| compound | space group | case | functional | result |
|---|---|---|---|---|
| Y₆MoO₁₂(0001) surface | R3̄ | terminated by 3 O over 3 O and 3 Y, from the bulk band edges | HSE06 | CBM depth below vacuum 3.4 eV |
| PbSbO2Br | Cmcm | - | r2SCAN | E(VB) − E(VB−1) 0.05 eV |
| Sc4Ru3Si | P4/mmm | (110) surface, 9.1 Å film | r2SCAN+SOC | calculated VBM–CBM gap 0.0 eV |
| KNaCoO₃ | C2/c | - | r2SCAN+U | AFM ordering temperature (T_N) 32 K; molecular-field ordering temperature 80 K; Weiss temperature θ_W -79 K; magnon band width 15 meV; spin-wave velocity v_sw (maximum) 6.0 km/s; velocity of the slowest spin waves 2.2 km/s |